TlPt2Se3 (P-3m1) | HSE06 + spin-orbit coupling | undoped a-axis Seebeck coefficient at 600 K -172 uV/K | undoped a-axis Seebeck coefficient at 900 K -74 uV/K | S_c (undoped, 600 K) 217 uV/K | S_c (undoped, 900 K) 142 uV/K
(101̄0)-oriented CsInBr₃ surface (R3̄), 4.7 Å thick film | LDA (remark: doubtful: it includes the strain energy of another functional's geometry) | surface energy γ 0.25 J/m2
Ca4Cu3Si (Pmm2) | r²SCAN | shear elastic modulus 23.1 GPa | Young's modulus 58.8 GPa | Poisson ratio 0.27 | ρ 3.28 g cm⁻³ | bulk modulus under hydrostatic loading 42.9 GPa | A^U 0.42
ScIn3 on 4H-SiC(000-1) | r²SCAN with HSE06 band edges (remark: this method failed its lab check) | E_c − E_F at the interface 1.18 eV | E_F − E_v at the interface 1.96 eV
BaPt₃GeSb (Cmcm) | r²SCAN | Ba-5d N(E_F) per eV per Ba atom 0.32 | Pt-5d N(E_F) per eV per Pt atom 0.19 | Ge-4s N(E_F) per eV per Ge atom 0.035 | Ge-4p N(E_F) per eV per Ge atom 0.34 | Sb-5s N(E_F) per eV per Sb atom 0.075 | Sb-5p N(E_F) per eV per Sb atom 0.42
Ba(BF₄)₂ (C2/m), point defect Na_{Ba} | r²SCAN with HSE06 band edges (remark: further charges may be stable) | (−/0) charge transition level above the VBM 3.17 eV | (−/0) charge transition level below the CBM 7.46 eV
L12 MnNi₃ (Pm3̄m), -1% [110] uniaxial strain | HSE06 | min. optical phonon freq. at Γ (imag. as negative) 205.3 cm^-1
BeZn₃S₄ (P4̄3m), point defect Ga_{Zn}, 1/12 substitution | LMBJ | net spin magnetisation per cell 1 μ_B | highest spin magnetic moment among all atomic sites 0.353 μ_B
CdSbO₂Cl (P2₁/m) | r²SCAN+D4 | hole effective mass (harmonic mean over directions) 1.168 m0
CaNiCuSi (R3m) | r²SCAN | Ca-3d N(E_F) per eV per Ca atom 0.22 | Ni-3d N(E_F) per eV per Ni atom 0.45 | Cu-3d N(E_F) per eV per Cu atom 0.11 | Si-3p N(E_F) per eV per Si atom 0.45
YHfSi (P4/nmm) | r²SCAN | unscreened Drude plasma frequency ħω_p 2.93 eV | lowest principal unscreened plasma frequency 1.82 eV | lowest-energy plasmon 15.39 eV | fraction of incident sunlight absorbed by an opaque specimen 51 % | daylight transmission at 10 nm thickness 27 % | hyperbolic window width 0.00 eV
C6H6O2S (P21/c) | r²SCAN+rVV10 shifted to the HSE06 gap | principal index of refraction at λ = 589 nm with vibration direction 13° from c 1.91 | index of refraction along b at a wavelength of 589 nm 2.02 | index of refraction at 23° to the a-axis for a wavelength of 589 nm 2.30
LaSc₂Ga₂ (I4/mmm) | GGA-PBEsol | min. optical phonon freq. at Γ (imag. as negative) 107.3 cm^-1
Nb₃Rh₂Au (P4/mmm) | r²SCAN | interband ε_2 at 3 eV 18 | interband ε_2 at 5 eV 12
TlSbSe₂ (P1), neutral point defect Sb_{Se} (site 1 of 4), 32-atom supercell | GGA-PBEsol (remark: doubtful: the result may have an error that comes from the set-up or the analysis) | average outward movement of the atoms coordinating the defect site -0.004 angstrom
Al₃InP₄S₁₂Se₄ (P1) | Hartree-Fock | median optical transition energy 14.04 eV
Rb₃Li₂GaMo₄O₁₆ (I4̄2d) | r²SCAN shifted to the HSE06 gap | ordinary index n_o at 589 nm (E ⊥ c) 1.89 | refractive index along the c axis at 589 nm 1.82
La₈Ir₃PdTe₄ (R3̄m) | r²SCAN+rVV10 | volume-normalised absorption cross-section of a small spherical particle in water over 400–700 nm 8.1 μm²/μm³ | volume-normalised absorption cross-section of a small spherical particle in water over 700–1350 nm 9.6 μm²/μm³
Y₂.₁₆₇Sc₃.₈₃₃WO₁₂ (R3̄), random alloy | HSE06 | computed band gap with SOC 4.63 eV | computed direct band gap 4.86 eV | computed band gap bowing parameter -0.18 eV
Nb3Se5Cl7 (P21/m) | r²SCAN+rVV10 | stiffness coefficient c46 7.1 GPa
Tl₂C₂O₄ (P2₁/c) | r²SCAN (remark: without LO-TO splitting) | highest Γ-point phonon frequency 1589 cm^-1
Pb7Br2F12 (P-6) | r²SCAN | energy above the hull (EAH) 0.0 meV atom⁻¹ | atomisation energy per atom 3.93 eV/atom | ρ 8.21 g cm⁻³ | formation energy per atom including spin-orbit coupling -2.241 eV/atom
CuNb2O6 (Pbcn), at 300 K | r²SCAN | median mean free path of heat carriers 21 nm | median heat-carrier speed 3.0 km s⁻¹ | median phonon scattering time for heat-carrying modes 6.6 ps
Ca4SbAsO (I4mm) | r²SCAN | rms displacement of O along c at 298 K 0.118 angstrom | rms thermal displacement of O atoms normal to the c axis at 298 K 0.078 angstrom
Y₅CuW₈O₃₂ (C2) | r²SCAN | average volume of yttrium atoms by Bader partitioning 12.4 Å³ | average volume of copper atoms by Bader partitioning 11.6 Å³ | average volume of tungsten atoms by Bader partitioning 9.0 Å³ | average volume of oxygen atoms by Bader partitioning 13.3 Å³
Y₂ScHfN₄ (P2/m) | r²SCAN | R(450 nm) 20 % | R(550 nm) 9 % | R(633 nm) 1 % | R(650 nm) 3 %
Co₃GeSi (Cmcm), under biaxial strain of -2.4% in the (001) plane | AM05 | mean density of states in a window of roughly ±0.2 eV centred on E_F 0.597 states/eV per atom | spin polarization P close to the Fermi level -11.13 % | highest spin magnetic moment among all atomic sites 0.585 μ_B
W₀.₆B₀.₄ glass | r²SCAN (remark: a learned potential made the glass) | mass density 15.7 g cm⁻³
SiO2 (I-43m), (100) surface, ending in half a plane of O over O, from the bulk band edges | HSE06 | surface ionization energy 10.96 eV [experimental value: SiO2 (amorphous): surface ionisation energy 9.4 eV]
BaLaAgSe2S (Cmcm), Ba vacancy | r²SCAN+rVV10 with HSE06 band edges | N_unpaired (q = -1) 1 | N_unpaired (q = -2) 0.00
NiAl₂ (I4/mcm) | r²SCAN | volume-normalised absorption cross-section of a small spherical particle in water over 400–700 nm 17 μm²/μm³ | volume-normalised absorption cross-section of a small spherical particle in water over 700–1350 nm 3.3 μm²/μm³
CsDyCdSe₃ (Cmcm) | r²SCAN+rVV10 | maximum phonon frequency 222 cm^-1 | highest zone-centre LO frequency 222 cm^-1 | phonon band centre 111 cm^-1 | θ_D (from mean phonon frequency) 213 K | widest phononic band gap 0 cm^-1 | zero-point vibrational energy 20.6 meV atom⁻¹